Simulation summary

Cu2TiTe3 in C2/m, inner-shell 2p electrons of Ti atoms, reference: titanium, in space group 194 by r²SCAN -> Fermi-level-referenced binding energy (BE) 454.78 eV, core-level shift 0.98 eV, initial-state core-level shift 1.14 eV, screening contribution to ΔE_B -0.16 eV
LiCrS2 in P6_3mc by r²SCAN -> ΔE_f -1.29 eV/atom
Ca5Au4In in P4/mmm by r²SCAN -> theoretical band gap E_g 0.00 eV
Na8GeO6 in P6_3cm by HSE06 -> theoretical E_g (direct) 3.27 eV, theoretical band gap with SOC 3.14 eV
Tl2RuBrCl5 in Fmm2 by r²SCAN+rVV10 -> net magnetic moment μ 0.00 μB/atom
Ga4BNP4 in R3m by HSE06 -> theoretical band gap E_g 0.57 eV
TbCoH4 in Cmcm by r²SCAN shifted to the HSE06 gap (remark: 4f levels left out) -> theoretical absorption threshold measured from the band-gap energy 0.93 eV, photon energy hν at the 10 per micron onset of direct absorption 2.58 eV, direct absorption coefficient at 589 nm 2.4 per μm, maximum theoretical PV efficiency for a 0.5-micrometer-thick absorber (direct absorption only) 10.5 %
ordered Cs0.5Na0.5MgAs in P4mm, lattice parameters set to CsNaMg2P2 values by r²SCAN -> average distance from each atom to its closest neighbor 2.893 Å, mean bond length between the As site and its 4 nearest neighbours 2.668 Å
SmZrF7 in P21 by r²SCAN (remark: 4f levels left out) -> spontaneous polarization 0.0 μC/cm², upper bound on the polarization switching barrier 1.1 meV/atom, potential-well depth of the polar phase (upper limit) 1.1 meV/atom, energy of the nonpolar reference structure relative to the polar phase 1.1 meV/atom
Al3N2As in P6_3mc, lattice parameters set to Ga3N2As values by r²SCAN+rVV10 -> electronic DOS in a window of about ±0.4 eV centered on the Fermi energy 0.085 states/eV per atom
BaSrCdP2 in Cmc21 by PBEsol -> directional harmonic mean hole mass ⟨1/m_h*⟩⁻¹ 0.333 mₑ, G_H 28.73 GPa, Young's modulus (Voigt–Reuss–Hill average) 71.43 GPa, ν_H 0.243, longitudinal wave velocity of the polycrystalline aggregate 4.191 km s⁻¹
amorphous B68Ge16Si16 oxide by r²SCAN+rVV10 (remark: a learned potential made the glass) -> ε_∞ 2.26, static relative permittivity 3.88
ordered Mg0.5Zn0.5O in Pmc2_1 by r²SCAN -> mean linear CTE at 300 K 4.7 ppm/°C, mean coefficient of linear thermal expansion from 300 to 1000 K 6.5 ppm/°C, α_L (full QHA, 300 K) 4.7 ppm/°C, average Gruneisen parameter at 300 K 0.69, thermal pressure coefficient at 300 K 1.9 MPa/K, ZPE-induced relative change in equilibrium volume 0.82 % of volume
SrAg2O3 in Pmmn by r²SCAN -> ⟨V_Bader⟩(Ag) 17.9 Å³, ⟨V_Bader⟩(Sr) 16.4 Å³, ⟨V_Bader⟩(O) 13.3 Å³
tetragonal YSi2(103)/tetragonal HfH2(101) junction by r²SCAN+rVV10 -> work of separation 1.84 J/m2, d_min (film–substrate) 2.25 Å, contact potential difference V_CPD 0.552 eV
Na2Mo2O5(SeO3)2 in C2/c by r²SCAN -> hole effective mass along the c axis 1.4 mₑ, hole effective mass along the b axis 4.7 mₑ, hole effective mass along a* 33 mₑ